First-principles data

compound  space group  system  method  remark  result
Fe2Sb2O7  C2/m, no. 12  keeping the Fe2As2O7 lattice  CHGNet 0.3.0 (machine-learned potential)  doubtful: it relaxed to a cell whose proportions differ from the given one's by over 8%  lowest optical-branch frequency at the BZ center (negative for an imaginary mode) 48.08 cm⁻¹
RbAuUSe3  Cmcm  -  r2SCAN+rVV10  -  Vzz(Rb) 1.84 ×10²¹ V/m²; Rb-site field-gradient asymmetry parameter 0.58; magnitude of the Rb quadrupole coupling constant 5.94 MHz; highest zero-field quadrupole resonance frequency of the Rb nuclei 3.13 MHz
LuPtIn  P-62m, no. 189  -  r²SCAN  -  electronic density of states at the Fermi level N(EF) 0.67 per eV per atom
FrClF4  C2/c, no. 15  -  r²SCAN  -  E_hull 0.0 meV/atom; density ρ 4.30 g/cc; formation enthalpy with spin-orbit coupling -1.530 eV/atom
HgTlCl  P4/nmm  (100) surface, 6.5 Å film  r2SCAN+SOC  -  valence band maximum below the vacuum level 5.58 eV
CN  Pnnm, no. 58  electrons  r2SCAN + spin-orbit coupling  -  absolute Seebeck coefficient S(T = 600 K) at doping level N = 1e+18 cm⁻³ -698 μV K⁻¹; absolute Seebeck coefficient S(T = 600 K) at doping level N = 1e+19 cm⁻³ -500 μV K⁻¹; absolute Seebeck coefficient S(T = 600 K) at doping level N = 1e+20 cm⁻³ -303 μV K⁻¹; absolute Seebeck coefficient S(T = 600 K) at doping level N = 1e+21 cm⁻³ -120 μV K⁻¹
Ca6SnO8  Fm-3m, no. 225  -  r2SCAN + spin-orbit coupling  -  valence-band spin splitting 0.00 meV; linear spin-splitting coefficient for holes 0.00 eV Å; SOC-induced conduction-band spin splitting 0.00 meV; spin-splitting coefficient αCB 0.00 eV Å
WMoS4  Amm2  -  r2SCAN+rVV10  elastically unstable  second-order elastic constant C11 240 GPa; second-order elastic constant C12 16.3 GPa; second-order elastic constant C13 59.4 GPa; second-order elastic constant C22 42.7 GPa; second-order elastic constant C23 6.3 GPa; second-order elastic constant C33 239 GPa
LaY3Ni8  R3m  -  r²SCAN  -  modulus of elasticity in shear 46.2 GPa; Young modulus 123 GPa; Poisson coefficient 0.33; density ρ 7.89 g/cc; bulk modulus (K) 124 GPa; universal anisotropy index A^U 0.21
In4GeS3  I4/mmm, no. 139  -  HSE06 + spin-orbit coupling  -  intrinsic electrical conductivity in the a direction divided by the relaxation time at 300 K 630 ×10¹⁸ per Ω m s; intrinsic electrical conductivity in the a direction divided by the relaxation time at 600 K 630 ×10¹⁸ per Ω m s; intrinsic electrical conductivity in the a direction divided by the relaxation time at 900 K 620 ×10¹⁸ per Ω m s; σcc/τ at zero doping and T = 300 K 370 ×10¹⁸ per Ω m s; σcc/τ at zero doping and T = 600 K 370 ×10¹⁸ per Ω m s; σcc/τ at zero doping and T = 900 K 370 ×10¹⁸ per Ω m s
Ba4NiI3  P2/c, no. 13  -  r2SCAN+rVV10  -  ΔHf -1.16 eV/atom
interface of Al0.0625Ga0.9375As0.4375P0.5625 with In0.125Al0.375Ga0.5As0.8125Sb0.1875, strained to GaAs (001)  -  -  HSE06 + spin-orbit coupling  -  CBO (second layer relative to the first layer) 0.0173 eV; VBO (first layer relative to the second layer) -0.402 eV; calculated bandgap of the first layer 1.75 eV; calculated bandgap of the second layer 1.36 eV
Mo2SiP  Pmc2_1, no. 26  1/1 SL  HSE06  -  ΔHf -0.45 eV/atom
amorphous tin indium aluminum oxide (In/(Sn+In+Al) = 0.24, Al/(Sn+In+Al) = 0.07)  -  -  r2SCAN+rVV10  a learned potential made the glass  average Born effective charge of Al 2.98 e; average Born effective charge of In 3.36 e; average Born effective charge of O -2.07 e; average Born effective charge of Sn 4.07 e
Ru2PtNi  Pmm2, no. 25  -  PBEsol  -  volume 13.1 Å3/atom
NiAlCr4S8  F-43m  (110) surface, ending in S (out of CrS2) over CrS (out of CrS2), NiAlCr2S4 and CrS2, from the bulk band edges  HSE06  -  valence band maximum below the vacuum level 6.09 eV
Ca2GeO4  Pnma, no. 62  native oxygen interstitial, in the growth limit that most favours this defect  r2SCAN with HSE06 band edges  -  formation energy for EF in the middle of the band gap 2.16 eV
amorphous indium tin zinc tungsten oxide (Sn/(In+Sn+Zn+W) = 0.23, Zn/(In+Sn+Zn+W) = 0.22, W/(In+Sn+Zn+W) = 0.14)  -  -  r2SCAN+rVV10  a learned potential made the glass; this method failed its lab check; its conductivities tend to be low  AF thermal conductivity at 100 K 0.410 W/(m·K); AF thermal conductivity at 150 K 0.534 W/(m·K); AF thermal conductivity at 200 K 0.618 W/(m·K); AF thermal conductivity at 250 K 0.676 W/(m·K); AF thermal conductivity at 400 K 0.764 W/(m·K); AF thermal conductivity at 500 K 0.790 W/(m·K)
Cs3B6H12S4Br  P6_3mc, no. 186  -  r²SCAN  -  magnitude of the Br quadrupole coupling constant 3.47 MHz; highest zero-field quadrupole resonance frequency of the Br nuclei 1.73 MHz
Tl dissolved in Al at 600 K  -  -  r²SCAN  -  free energy of grain boundary segregation -0.780 eV; ΔE_seg (deepest site) -1.06 eV; solute relaxation volume 13.0 Å3
GaTa4Te4Se4  F-43m, no. 216  (100)-oriented surface  PET-MAD  -  MLIP molecular adsorption energy of H2O (MLIP-relaxed structures) -0.77 eV
amorphous hafnium zirconium lanthanum magnesium oxide (Zr/(Hf+Zr+La+Mg) = 0.29, La/(Hf+Zr+La+Mg) = 0.21, Mg/(Hf+Zr+La+Mg) = 0.12)  -  -  r2SCAN+rVV10  a learned potential made the glass; this method failed its lab check; its conductivities tend to be low  AF thermal conductivity at 600 K 0.952 W/(m·K)
La3Ni4Zn4  Immm, no. 71  -  r²SCAN  -  modulus of elasticity in shear 14.0 GPa; Young modulus 39.6 GPa; Poisson coefficient 0.42; density ρ 7.51 g/cc; bulk modulus (K) 79.6 GPa; universal anisotropy index A^U 16
NiAs-type ScTe  P63/mmc  -  r²SCAN  -  volume 25.7 Å3/atom
Li3Ho4F15  Pmma, no. 51  -  r²SCAN  4f levels left out  calculated band gap 7.28 eV
Al2AsSb  P-4m2  +2.4% biaxial strain in the (001) plane, other dimensions held  PET-OMAD-S (machine-learned potential)  -  lowest optical-branch frequency at the BZ center (negative for an imaginary mode) 84.90 cm⁻¹
B8O  Cm, no. 8  holes  HSE06 + spin-orbit coupling  -  peak τ-scaled power factor σS²/τ at 300 K 18 ×10¹⁰ W/(m K² s); peak τ-scaled power factor σS²/τ at 600 K 47 ×10¹⁰ W/(m K² s); peak τ-scaled power factor σS²/τ at 900 K 76 ×10¹⁰ W/(m K² s)
La2C2F  C2/c  -  r²SCAN  -  compression modulus 59 GPa
Rh2TaIn  P4/mmm, no. 123  -  r²SCAN  -  second-order elastic constant C11 282 GPa; second-order elastic constant C12 152 GPa; second-order elastic constant C13 150 GPa; second-order elastic constant C33 295 GPa; second-order elastic constant C44 98.7 GPa; second-order elastic constant C66 61.2 GPa
Li2Si2O5  Ccc2, no. 37  -  r²SCAN  -  electron density-of-states effective mass 0.56 m₀; effective density of states for electrons at T = 300 K 1e+19 cm^-3; gap to the next-higher conduction band 2.52 eV; hole effective mass 6.7 m₀; m*_DOS,h 12 m₀; effective density of states in the valence band at 300 K 1e+21 cm^-3
Mg6Ag5Tl  P4/mmm, no. 123  -  r²SCAN  -  volume 19.0 Å3/atom
R-3m SrCN2(01-12) on P63/mmc LiO(11-20)  -  -  r2SCAN+rVV10 with HSE06 band edges  -  VBO (film relative to the substrate) 1.06 eV; CBO (film relative to the substrate) 1.10 eV